First-principles data

r2SCAN+rVV10 with HSE06 band edges predicts that the phosphorus vacancy (VP) in InCdPS (space group #160) (remark: further charges may be stable) has a zero-phonon energy for hole capture at a centre of charge 0 of 1.03 eV, a structural relaxation energy after a defect of charge 0 captures a hole of 0.46 eV, an average phonon energy for hole capture in charge state 0 of 15 meV, a lower bound on the Huang–Rhys factor S for hole capture in charge state 0 of 30.0, a classical hole capture barrier (q = 0) of 0.17 eV and an E_em (radiative h⁺ capture, initial charge 0) of 0.57 eV. r2SCAN with HSE06 band edges predicts that the arsenic vacancy (VAs) in MgAs4 (space group #92) (site 8b at 0.02 0.9 0.13) (remark: further charges may be stable) has a zero-phonon energy for hole capture at a centre of charge -1 of 0.85 eV, a structural relaxation energy after a defect of charge -1 captures a hole of 0.16 eV, an average phonon energy for hole capture in charge state -1 of 18 meV, a lower bound on the Huang–Rhys factor S for hole capture in charge state -1 of 8.9, a classical hole capture barrier (q = -1) of 0.72 eV and an E_em (radiative h⁺ capture, initial charge -1) of 0.69 eV. r2SCAN+rVV10 with HSE06 band edges gives a fluorine atom occupying a selenium lattice site (FSe) in Ga2TeSe2 (space group #109) a zero-phonon energy for hole capture at a centre of charge 0 of 1.54 eV, a structural relaxation energy after a defect of charge 0 captures a hole of 0.43 eV, an average phonon energy for hole capture in charge state 0 of 16 meV, a lower bound on the Huang–Rhys factor S for hole capture in charge state 0 of 27.3, a classical hole capture barrier (q = 0) of 0.71 eV and an E_em (radiative h⁺ capture, initial charge 0) of 1.11 eV. r2SCAN with HSE06 band edges predicts that a carbon atom occupying an oxygen lattice site (CO) in α-GaAgO2 (space group #166) (remark: further charges may be stable) has a zero-phonon energy for electron capture at a centre of charge +1 of 1.23 eV, an E_rel (e⁻ capture at q = +1) of 0.21 eV, a free-to-bound emission peak (radiative electron capture, initial q = +1) of 1.02 eV and an emission linewidth at 300 K for electron capture by the +1 charge state of 0.25 eV. r2SCAN with HSE06 band edges gives the strontium vacancy (VSr) in Zr7Sr2O16 (space group #148) (remark: further charges may be stable) a zero-phonon energy for electron capture at a centre of charge +1 of 4.33 eV, an E_rel (e⁻ capture at q = +1) of 1.50 eV, an average vibrational quantum for electron capture by a centre of charge +1 of 74 meV, a Huang–Rhys factor (lower bound) for electron capture in the +1 charge state of 20.3, a classical ΔE_b for nonradiative electron capture at charge +1 of 1.33 eV and a free-to-bound emission peak (radiative electron capture, initial q = +1) of 2.83 eV. DFT-HSE06 gives interstitial palladium (Pd_i) in ferroelectric orthorhombic HfO2 (remark: further charges may be stable) a zero-phonon energy for electron capture at a centre of charge +1 of 3.16 eV, an E_rel (e⁻ capture at q = +1) of 1.42 eV, an average vibrational quantum for electron capture by a centre of charge +1 of 59 meV, a classical ΔE_b for nonradiative electron capture at charge +1 of 0.53 eV, a free-to-bound emission peak (radiative electron capture, initial q = +1) of 1.74 eV and an emission linewidth at 300 K for electron capture by the +1 charge state of 0.76 eV. r2SCAN+rVV10 with HSE06 band edges predicts that a cobalt atom occupying a cadmium lattice site (CoCd) in BeCdTe2 (space group #122) has a zero-phonon energy for hole capture at a centre of charge -1 of 1.49 eV, a structural relaxation energy after a defect of charge -1 captures a hole of 0.17 eV, an average phonon energy for hole capture in charge state -1 of 30 meV, a lower bound on the Huang–Rhys factor S for hole capture in charge state -1 of 5.7, a classical hole capture barrier (q = -1) of 2.52 eV and an E_em (radiative h⁺ capture, initial charge -1) of 1.32 eV. r2SCAN with HSE06 band edges predicts that a lithium atom occupying a magnesium lattice site (LiMg) in ZnMgSeS (space group #160) (remark: further charges may be stable) has a zero-phonon energy for electron capture at a centre of charge 0 of 2.45 eV, an E_rel (e⁻ capture at q = 0) of 0.67 eV, an average vibrational quantum for electron capture by a centre of charge 0 of 24 meV, a Huang–Rhys factor (lower bound) for electron capture in the 0 charge state of 28.5, a classical ΔE_b for nonradiative electron capture at charge 0 of 1.18 eV and a free-to-bound emission peak (radiative electron capture, initial q = 0) of 1.78 eV. r2SCAN+rVV10 with HSE06 band edges gives Re on Mo's site in 2H-MoSeS (space group P63mc) a zero-phonon energy for hole capture at a centre of charge 0 of 0.96 eV, a structural relaxation energy after a defect of charge 0 captures a hole of 0.18 eV, an average phonon energy for hole capture in charge state 0 of 22 meV, a lower bound on the Huang–Rhys factor S for hole capture in charge state 0 of 8.3, a classical hole capture barrier (q = 0) of 0.85 eV and an E_em (radiative h⁺ capture, initial charge 0) of 0.78 eV.